DFT results

Within r2SCAN with independent particles and HSE06's gap, at 589 nm, monoclinic O13Ti5W [C2] (gap: HSE06, wavelength: 589, thickness: 500) is found to have a refractive index at 589 nm (for photon energies below the direct gap) of 2.54 and a double refraction at 589 nm (if that is longer than the direct-gap wavelength) of 0.111. Within an independent-particle absorption spectrum (r2SCAN, shifted to HSE06's gap), AgScHfO4 [Pnma] is found to have a refractive index at 589 nm (for photon energies below the direct gap) of 2.14, a computed absorption onset relative to the band gap of 0.62 eV, a birefringence at a wavelength of 589 nm of 0.063 and an optical constant n at 589 nm of 2.14. Within r2SCAN+U with independent particles and r2SCAN+U's gap, at 589 nm, monoclinic O7Rb4V2 [C2/m] (gap: own, wavelength: 589, thickness: 300) is found to have a refractive index at 589 nm (for photon energies below the direct gap) of 1.89 and a double refraction at 589 nm (if that is longer than the direct-gap wavelength) of 0.120.